Calculated properties

With r2SCAN+U, we obtain for Dy₅Mn₂O₁₂ (C2/m, monoclinic) a local magnetic moment on Mn excluding 4f moments of 2.56 μ_B.